[r²SCAN+rVV10] Bi14 S8 Te13 [#148]: theoretical electronic band gap of a single layer = 1.12 eV, theoretical minimum direct band gap of the monolayer = 1.28 eV, theoretical Eg (monolayer, with SOC) = 0.45 eV
[DFT-HSE06] At2 Ti1 [#164]: theoretical electronic band gap of a single layer = 2.38 eV
[DFT-HSE06] Cd1 Cl1 I1 [#11]: theoretical electronic band gap of a single layer = 3.95 eV
[DFT-HSE06] Br3 Cl4 Nb3 Se1 [#156]: theoretical electronic band gap of a single layer = 1.76 eV
[DFT-HSE06] S8 Sn3 Te1 [#166]: theoretical electronic band gap of a single layer = 1.39 eV
[DFT-HSE06] MnSeS [C2/m]: theoretical electronic band gap of a single layer = 0.09 eV
[DFT-HSE06] F6 Mo1 Zn1 [#12]: theoretical electronic band gap of a single layer = 2.28 eV
[DFT-HSE06] As1 In1 Se1 [#62]: theoretical electronic band gap of a single layer = 1.86 eV